Calculated properties

crystal, symmetry, system, method, mean lattice thermal conductivity at 400 K by the Boltzmann equation in r2SCAN [W/(m K)], lattice thermal conductivity in its worst direction at 400 K by the Boltzmann equation in r2SCAN [W/(m K)], ratio of the best direction's lattice thermal conductivity to the worst's at 400 K by the Boltzmann equation in r2SCAN, "mean width of the phonons, as a share of their frequency, at 400 K by the Boltzmann equation in r2SCAN [%]", share of the lattice thermal conductivity that is tunnelling between modes at 400 K by the Boltzmann equation in r2SCAN [%]
Ag2Ga2SeS3, C2, temperature: 400, Boltzmann equation in r2SCAN, 0.61, 0.55, 1.20, 5.51, 23.62